DFT results

Within DFT-r2SCAN, V$_{5}$Ir [#65] (at 2 GPa) is found to have an optical reflectivity at a wavelength of 589 nm of 62.20 %, an optical constant n at 589 nm of 3.450, an absorption index k at 589 nm of 4.087, an optical constant n at 193 nm of 1.036 and an absorption index k at 193 nm of 2.580.
Within WC, Cu3LaAs2 [P-3m1] is found to have an optical reflectivity at a wavelength of 589 nm of 51.72 %, an optical constant n at 589 nm of 3.710, an absorption index k at 589 nm of 2.925, an optical constant n at 193 nm of 1.925 and an absorption index k at 193 nm of 2.343.
Within HSE06+BSE, BeMg$_{3}$TeS$_{3}$ [#38] is found to have an optical reflectivity at a wavelength of 589 nm of 17.20 % and an optical constant n at 589 nm of 2.417.
Ti$_{3}$Ru$_{2}$NiGa$_{2}$Al [#38] was studied in DFT-r2SCAN, where its optical reflectivity at a wavelength of 589 nm equals 58.77 %, its optical constant n at 589 nm equals 4.060, its absorption index k at 589 nm equals 3.713, its optical constant n at 193 nm equals 1.342 and its absorption index k at 193 nm equals 2.147.
MgCu$_{5}$Sn [#123] was studied in DFT-r2SCAN, where its optical reflectivity at a wavelength of 589 nm equals 80.56 %, its optical constant n at 589 nm equals 0.944, its absorption index k at 589 nm equals 3.957, its optical constant n at 193 nm equals 0.834 and its absorption index k at 193 nm equals 1.765.
HfSn$_{2}$ [#63] (under +1.5% shear between [001] and [010]) was studied in DFT (LDA), where its optical reflectivity at a wavelength of 589 nm equals 57.69 %, its optical constant n at 589 nm equals 4.103, its absorption index k at 589 nm equals 3.571, its optical constant n at 193 nm equals 0.746 and its absorption index k at 193 nm equals 2.754.
Mn6Bi2P [P-62m] was studied in DFT-r2SCAN, where its optical reflectivity at a wavelength of 589 nm equals 56.97 %, its optical constant n at 589 nm equals 2.454, its absorption index k at 589 nm equals 3.298, its optical constant n at 193 nm equals 1.551 and its absorption index k at 193 nm equals 2.039.
Within DFT-r2SCAN, SnGeSeTe [Pmmm] (at 2 GPa) is found to have an optical reflectivity at a wavelength of 589 nm of 69.56 %, an optical constant n at 589 nm of 3.838, an absorption index k at 589 nm of 5.199, an optical constant n at 193 nm of 1.229 and an absorption index k at 193 nm of 1.430.